DFT results

At the DFT (r2SCAN) level, orthorhombic-I hafnium oxide [Pbca] shows an E_above_hull of 15 meV/atom, an E_coh per atom of 7.80 eV atom⁻¹, a crystallographic density Dx of 10.55 g/cm3 and a SOC-corrected formation energy of -3.781 eV atom⁻¹. Experiment gives HfO2 (phase not stated) a cohesive energy of 7.815 eV per atom (heats of formation), a density of 10.1 g/cm³ and a formation enthalpy of -1113.7 kJ/mol.

According to DFT (r2SCAN), orthorhombic NiIr2 [Immm] has a vibrational Helmholtz energy A_vib at 50 K of 30 meV/atom, a vibrational Helmholtz energy A_vib at 100 K of 27 meV/atom, a vibrational Helmholtz energy A_vib at 200 K of 9 meV/atom, a vibrational Helmholtz energy A_vib at 298 K of -20 meV/atom, a vibrational Helmholtz energy A_vib at 600 K of -151 meV/atom and a vibrational Helmholtz energy A_vib at 1000 K of -385 meV/atom.

At the hybrid DFT (HSE06) level, interstitial mercury in cubic ordered Mg0.25Hg0.75S [P-43m] (remark: further charges may be stable) shows an ε(+2/+1) − Ev of 1.34 eV, an Ec − ε(+2/+1) of 0.02 eV, an ε(+1/0) − Ev of 1.37 eV and an Ec − ε(+1/0) of 0.00 eV.

At the DFT-PBEsol level, tetragonal K4IClBr2 [I-4] (biaxial ε∥ = +2.25%, (001) plane) shows a computed VBM–CBM gap of 4.0 eV.

According to DFT (r2SCAN), monoclinic MoWCoNi2Si4 [C2] (external pressure of 12 GPa) has a mean atomic volume of 13 Å^3/atom.

At the DFT (r2SCAN) level, monoclinic AgMg5S6 [C2/m] shows a mean atomic volume of 18 Å^3/atom.

According to r²SCAN+rVV10, monoclinic C4H8CuF2N2O2 [P2_1/c] has a root-mean-square displacement of N along one axis at 298 K of 0.164 Å, a root-mean-square displacement of H along one axis at 298 K of 0.214 Å, a root-mean-square displacement of Cu along one axis at 298 K of 0.128 Å, a root-mean-square displacement of C along one axis at 298 K of 0.168 Å, a root-mean-square displacement of O along one axis at 298 K of 0.144 Å and a root-mean-square displacement of F along one axis at 298 K of 0.155 Å.

At the r²SCAN+rVV10 level, tetragonal Cs3Tl2I2Br5 [I4/mmm] shows a D(EF) of 0.22 per eV per atom.